Cd2Hg2SeS2Te [Pm] | Stillinger-Weber (force field) | unit-cell volume (8 atoms) 221.4 Å³
Ti₂Bi₅S₁₂ [C2/m, monoclinic] | HSE06 | unit-cell volume 909.0 Å³ | number of atoms in the cell 38
Ru₂Al₃ [P3̄m1, trigonal] | HSE06 | unit-cell volume 75.64 Å³ | number of atoms in the cell 5
γ-manganese dioxide [C2/m, monoclinic] | r2SCAN (remark: not the ground state) | unit-cell volume (Z = 6) 173.9 Å³
lithium zinc antimonide [P6₃mc, hexagonal] | LDA | unit-cell volume (6 atoms) 113.7 Å³
BaTlAs [P3m1, trigonal] | PBEsol | unit-cell volume (3 atoms) 96.85 Å³
Li₃ReH₆ [Fm3̄m, cubic] | r2SCAN | unit-cell volume (40 atoms) 351.5 Å³
Li₃YBi₂ [P3̄m1, trigonal] | SevenNet-0 (machine-learned potential) | unit-cell volume (Z = 1) 138.0 Å³
CaGe₄O₄ [I4₁/amd, tetragonal] | PBEsol | unit-cell volume (36 atoms) 805.9 Å³
TlNi₂IrO₆ [R3, rhombohedral] | r2SCAN+U | unit-cell volume (hexagonal axes) 336.0 Å³ | number of atoms in the cell 30
Pt₁₀FeNi [P2/m, monoclinic] | EAM (force field) (remark: not the ground state) | unit-cell volume (Z = 1) 174.6 Å³
LiAg₄ [Immm, orthorhombic] | optPBE-vdW | unit-cell volume (10 atoms) 174.8 Å³
YGeTe [P4/nmm, tetragonal] | r2SCAN | unit-cell volume 153.3 Å³ | number of formula units Z 2 | volume per atom 25.55 Å³
Mn₃Fe₂Co₂ [R3m, rhombohedral] | MEAM (force field) | unit-cell volume (hexagonal axes) 246.6 Å³ | number of formula units Z 3
Ag [Fm-3m] | SCC-DFTB (tight binding) | unit-cell volume (4 atoms) 77.06 Å³ | volume per atom 19.26 Å³
La₄O₄SeS [C2/m, monoclinic] | PBE | unit-cell volume (Z = 2) 409.0 Å³